DFT results

compound; space group; functional; remark; result
Ni3Pt; P63/mmc, no. 194; OFR2; -; unit-cell volume (Z = 2) 93.60 Å³
TiSi4C5; Imm2, no. 44; PET-MAD-S 1.6 (machine-learned potential); -; "unit-cell volume 217.3 Å³; number of formula units Z 2; volume per atom 10.86 Å³"
CoIrNiAl; Pmmm, no. 47; PBEsol; -; cell volume (4 atoms) 47.95 Å³
ZnCd2Te3; Cmc21, no. 36; r2SCAN; -; volume of the unit cell (Z = 4) 788.9 Å³
NbTaCN; P31m, no. 157; LAK; -; "unit cell volume 147.2 Å³; number of formula units Z 3; volume per atom 12.27 Å³"
barium neodymium niobate; C2/m, no. 12; r2SCAN; -; "volume of the unit cell 317.6 Å³; number of formula units Z 2"
K4IClBr2; I-4, no. 82; r2SCAN; -; "cell volume V 812.2 Å³; number of atoms in the cell 16"
CuSn2Bi3; P3, no. 143; r2SCAN+rVV10; -; "unit-cell volume 2234 Å³; number of formula units Z 12; volume per atom 31.03 Å³"
Ga3AlBAs5; R3m, no. 160; r2SCAN; -; "cell volume V (hexagonal axes, Z = 3) 630.5 Å³; volume per atom 21.02 Å³"
Ag5Au2; I4/mmm, no. 139; SevenNet-l3i5 (machine-learned potential); -; unit-cell volume (Z = 2) 252.3 Å³
InGa2Sb3; I-4m2, no. 119; LDA; -; "unit-cell volume (Z = 2) 356.8 Å³; volume per atom 29.74 Å³"
ErCu4Au; F-43m, no. 216; r2SCAN; -; "unit cell volume (Z = 4) 346.1 Å³; volume per atom 14.42 Å³"
vanadium phosphide; I41md, no. 109; CHGNet 0.3.0 (machine-learned potential); -; "unit cell volume 106.0 Å³; number of formula units Z 4"
TiHfGa6; P4/mmm, no. 123; LDA; -; "volume of the unit cell 122.9 Å³; number of formula units Z 1; volume per atom 15.36 Å³"
PtCuAl2; P4mm, no. 99; EAM (force field); doubtful: it relaxed to a cell whose proportions differ from the given one's by over 8%; "volume of the unit cell 58.16 Å³; number of atoms in the cell 4"
AuSnSb; F-43m; rSCAN; -; "volume of the conventional unit cell 314.7 Å³; number of atoms in the cell 12"
CrFe3Co8; Cm, no. 8; PBEsol; doubtful; volume of the unit cell (Z = 2) 251.1 Å³
Cs2LiBr3; I-4m2, no. 119; r2SCAN+rVV10; -; "unit cell volume 406.6 Å³; number of formula units Z 2"
Mg2SrO3; P-3m1; mBEEF; -; cell volume V (Z = 1) 70.36 Å³
wurtzite indium nitride; P63mc, no. 186; PBEsol; -; "volume of the unit cell 61.99 Å³; number of formula units Z 2; volume per atom 15.50 Å³"
FeCo3AlSi; Immm; r2SCAN; -; cell volume (24 atoms) 264.5 Å³
LiInZr2S6; I41/amd, no. 141; r2SCAN+rVV10; -; volume of the unit cell (80 atoms) 1784 Å³
NiIrGe; P4/nmm, no. 129; PBE; -; "unit cell volume 81.98 Å³; number of atoms in the cell 6"
MgCd3Te4; P-43m, no. 215; r2SCAN; -; "volume of the conventional unit cell 279.0 Å³; number of atoms in the cell 8"
Lu3GeSe2; Immm, no. 71; PET-OMAD-S (machine-learned potential); -; "unit cell volume 270.0 Å³; number of atoms in the cell 12; volume per atom 22.50 Å³"
K2Sr(O2)2; P-4m2, no. 115; r2SCAN; -; cell volume V (Z = 1) 112.3 Å³
WC-type niobium nitride; -; TPSS; -; "volume of the conventional unit cell (2 atoms) 21.84 Å³; volume per atom 10.92 Å³"
CdI2-type hafnium diselenide; -; vdW-DF-C09; -; "volume of the conventional unit cell 73.12 Å³; number of formula units Z 1; volume per atom 24.37 Å³"
Hf3Zr3PtSb2; P-62m, no. 189; MS0; -; unit cell volume (Z = 1) 190.9 Å³
Li4IrO4; C2/m; r2SCAN; -; "unit cell volume 202.5 Å³; number of atoms in the cell 18"
Ag2C; Fm-3m, no. 225; PBEsol; -; "unit cell volume 169.7 Å³; number of atoms in the cell 12"
Bi2Te; P-3m1, no. 164; r2SCAN+rVV10; -; "volume of the conventional unit cell 100.1 Å³; number of atoms in the cell 3"